r²SCAN predicts that Hf2Co3Al in R-3m has a unit cell volume (hexagonal axes, Z = 3) of 249.7 Å³ and a volume per atom of 13.87 Å³.

PET-MAD-S 1.6 (machine-learned potential) predicts that CaCu2Se2 in C2/m has a unit cell volume (10 atoms) of 195.6 Å³ and a volume per atom of 19.56 Å³.

GGA-PBE predicts that Zr3Fe2SiP2 in Cmcm has a unit cell volume (32 atoms) of 484.5 Å³.

r²SCAN predicts that Sr₄N₂HBr in R-3m has a unit-cell volume (hexagonal axes, Z = 3) of 533.2 Å³.

r²SCAN gives CaInAlSe₄ in I-4 a unit cell volume of 410.9 Å³ and a number of atoms in the cell of 14.

HSE gives LaY3Fe4C4 in I4mm a unit cell volume of 367.9 Å³, a number of atoms in the cell of 24 and a volume per atom of 15.33 Å³.

PBE+D3 predicts that RbCaInP₂ in P-4m2 has a conventional cell volume (5 atoms) of 167.7 Å³.

r²SCAN-L predicts that rocksalt MgTe has a unit cell volume (8 atoms) of 207.2 Å³.

DFT-LDA gives Pt₃Au in P-6m2 a cell volume V (Z = 1) of 61.09 Å³ and a volume per atom of 15.27 Å³.

r²SCAN+rVV10 predicts that Bi2MgTe3I2 in P-3m1 has a conventional cell volume of 284.4 Å³ and a number of formula units Z of 1.

r²SCAN predicts that TbInGe₂O₇ in C2/c has a unit cell volume of 598.8 Å³ and a number of formula units Z of 4.

MACE-MPA-0 (machine-learned potential) gives Li₂MgSnS₄ in I-4 a unit cell volume (16 atoms) of 363.4 Å³.

r²SCAN gives delafossite CuYO₂ in R-3m a unit cell volume (hexagonal axes) of 184.1 Å³, a number of formula units Z of 3 and a volume per atom of 15.35 Å³.

r²SCAN predicts that RhTe in P6₃/mmc has a unit cell volume (Z = 2) of 79.92 Å³.

PET-OMAD-S (machine-learned potential) predicts that sinoite (Si₂N₂O) has a unit-cell volume (20 atoms) of 239.8 Å³ and a volume per atom of 11.99 Å³.

GGA-PBEsol gives AgSn2 in I4/mmm a conventional cell volume (Z = 2) of 136.0 Å³ and a volume per atom of 22.66 Å³.

MS0 predicts that YSi₂TaO₈ in I-4m2 has a unit cell volume of 265.0 Å³ and a number of atoms in the cell of 24.

PET-OMAD-S (machine-learned potential) predicts that Pb₄Sn₂Te₅Se in C2/m has a unit cell volume of 762.3 Å³, a number of atoms in the cell of 24 and a volume per atom of 31.76 Å³.

r²SCAN gives Y₃Fe₂Sn₄ in P-1 a cell volume V (9 atoms) of 212.3 Å³.

PET-OMat-S (machine-learned potential) predicts that TiVSi₄ in P2₁/m has a cell volume of 164.6 Å³, a number of atoms in the cell of 12 and a volume per atom of 13.72 Å³.

r²SCAN predicts that CoZr₂S₄ in Cm has a volume of the unit cell (Z = 2) of 272.2 Å³.

rVV10 gives C₁₀H₈N₃O₆V in C2 a unit cell volume of 554.6 Å³, a number of formula units Z of 2 and a volume per atom of 9.904 Å³.

BEEF-vdW predicts that Al₂SnTe in I-42d has a cell volume (16 atoms) of 505.5 Å³.

PBE+D3(BJ) gives GaS in P63mc a volume of the unit cell of 347.4 Å³, a number of formula units Z of 8 and a volume per atom of 21.71 Å³.

r²SCAN+U predicts that Ca₂CoFeO₅ in Ima2 has a volume of the conventional unit cell of 443.5 Å³ and a number of atoms in the cell of 36.

r²SCAN+rVV10 gives Mg2RuSi in P63/mmc a unit cell volume of 133.8 Å³, a number of formula units Z of 2 and a volume per atom of 16.72 Å³.

r²SCAN gives BiAsO4 in Pmn21 a unit cell volume (Z = 2) of 175.2 Å³.

r²SCAN gives Y₅Al₂Ge in I4/mcm a conventional cell volume (32 atoms) of 835.5 Å³.

r²SCAN+rVV10 predicts that Ga4Sb3As in R3m has a cell volume (hexagonal axes) of 647.3 Å³ and a number of formula units Z of 3.

GGA-PBEsol predicts that InBN2 in P-4m2 has a cell volume (Z = 1) of 39.71 Å³ and a volume per atom of 9.927 Å³.

r²SCAN predicts that Ba3SrV2O8 in Amm2 has a unit-cell volume (28 atoms) of 406.2 Å³ and a volume per atom of 14.51 Å³.

r²SCAN gives defect chalcopyrite HgGa₂Se₄ a cell volume (14 atoms) of 366.1 Å³.